Simulation summary

Within PBEsol+DMFT, FeBe₃ (space group P4/mmm, #123) (-0.8% uniaxial strain along [110]) (remark: not the ground state) is found to have a Sommerfeld constant of 21.952 mJ/(mol K²).

Within PBEsol+DMFT, Ni₄PdPt₃ (space group I4/mmm, #139) is found to have a Sommerfeld constant of 63.640 mJ/(mol K²).

ZrRu2TaN4 (space group P2/m) was studied in PBEsol+DMFT, where its Sommerfeld constant equals 8.224 mJ/(mol K²).

Ni₂AgIn₂ (space group P3m1, #156) was studied in PBEsol+DMFT, where its Sommerfeld constant equals 8.440 mJ/(mol K²).

Pt₄Pd₄Ga (space group I4/mmm, #139) was studied in PBEsol+DMFT, where its Sommerfeld constant equals 24.831 mJ/(mol K²).

Within PBEsol+DMFT, Mn₃B₄ (space group Immm, #71) (-2.4% biaxial strain in the (100) plane) is found to have a Sommerfeld constant of 57.631 mJ/(mol K²).

Ba4CuAgIn2O8 (space group I4/mmm) was studied in PBEsol+DMFT, where its Sommerfeld constant equals 20.02 mJ/(mol K²).

Zr₂Nb₂VN₅ (space group P3m1, #156) (on the lattice of Ta2Nb2VN5) was studied in PBEsol+DMFT, where its Sommerfeld constant equals 10.14 mJ/(mol K²).

Ti₂MoVN₄ (space group P3m1, #156) was studied in PBEsol+DMFT, where its Sommerfeld constant equals 16.576 mJ/(mol K²).

Within PBEsol+DMFT, LuFeSi (space group I4/mmm, #139) is found to have a Sommerfeld constant of 7.089 mJ/(mol K²).

Ru₅Ir₄ (space group I4/mmm, #139) was studied in PBEsol+DMFT, where its Sommerfeld constant equals 21.609 mJ/(mol K²).

TiNb₃S₄Se₄ (space group P3m1, #156) (at 6 GPa) was studied in PBEsol+DMFT, where its Sommerfeld constant equals 24.97 mJ/(mol K²).

Ba₂CuO₃ (space group Immm, #71) (+3.6% biaxial strain in the (001) plane, other dimensions held) was studied in PBEsol+DMFT, where its Sommerfeld constant equals 1.926 mJ/(mol K²).

Rh2Co3 (space group I4/mmm) was studied in PBEsol+DMFT, where its Sommerfeld constant equals 62.05 mJ/(mol K²).

Within PBEsol+DMFT, TaNbFe₂Co₂Ga₂ (space group P4̄m2, #115) is found to have a Sommerfeld constant of 47.000 mJ/(mol K²).

a (1 0 0)-oriented Ni₃Ge surface (space group I4/mmm, #139) (3.6 Å film) was studied in PBEsol+DMFT, where its Sommerfeld constant equals 21.476 mJ/(mol K²).

Within PBEsol+DMFT, Ta₄Pt₅Pd (space group P4/mmm, #123) (remark: doubtful: the k-mesh, or the interpolation on it, may be too coarse) is found to have a Sommerfeld constant of 15.49 mJ/(mol K²).

Within PBEsol+DMFT, LuCr₂Ga₂ (space group I4/mmm, #139) is found to have a Sommerfeld constant of 12.270 mJ/(mol K²).

Within PBEsol+DMFT, Sc₂MnCuSi₄ (space group Amm2, #38) is found to have a Sommerfeld constant of 13.368 mJ/(mol K²).

Ni₈Ga (space group I4/mmm, #139) was studied in PBEsol+DMFT, where its Sommerfeld constant equals 87.138 mJ/(mol K²).

Cr3Fe5 (space group Cmmm) was studied in PBEsol+DMFT, where its Sommerfeld constant equals 52.752 mJ/(mol K²).

NbPd₂ (space group Immm, #71) (+1% uniaxial strain along [100]) was studied in PBEsol+DMFT, where its Sommerfeld constant equals 4.422 mJ/(mol K²).

Fe₂PtAl₃ (space group P4/mmm, #123) was studied in PBEsol+DMFT, where its Sommerfeld constant equals 17.928 mJ/(mol K²).

Ti₂AuC MAX phase was studied in PBEsol+DMFT, where its Sommerfeld constant equals 10.716 mJ/(mol K²).

Within PBEsol+DMFT, V₂Re₂S₃Te₅ (space group P3m1, #156) is found to have a Sommerfeld constant of 60.83 mJ/(mol K²).

Within PBEsol+DMFT, Cs₂MoBr₅I (space group I4mm, #107) is found to have a Sommerfeld constant of 100.17 mJ/(mol K²).

Within PBEsol+DMFT, PdNi₂Zn (space group P4/mmm, #123) is found to have a Sommerfeld constant of 44.20 mJ/(mol K²).

Mo₂VS₆ (space group C2/m, #12) was studied in PBEsol+DMFT, where its Sommerfeld constant equals 14.598 mJ/(mol K²).

The (110) surface of Nb3SiN (space group Cmcm) (6.3 Å film) was studied in PBEsol+DMFT, where its Sommerfeld constant equals 10.100 mJ/(mol K²).

Within PBEsol+DMFT, NiLi₆ (space group C2/m, #12) is found to have a Sommerfeld constant of 7.441 mJ/(mol K²).

TiWTaC₃ (space group Imm2, #44) was studied in PBEsol+DMFT, where its Sommerfeld constant equals 4.842 mJ/(mol K²).

Within PBEsol+DMFT, a (1 0 0)-oriented TiCo₃ surface (space group I4/mmm, #139) (5.3 Å film) is found to have a Sommerfeld constant of 50.88 mJ/(mol K²).